We ran r2SCAN+U on Ca$_2$FeO$_3$Cl [P4/nmm, tetragonal] and found that its bulk modulus is 70 GPa. We ran r2SCAN+rVV10 on C$_6$H$_{12}$Cl$_6$N$_8$O$_2$P$_6$ [P$\bar{1}$, triclinic] and found that its bulk modulus is 13 GPa.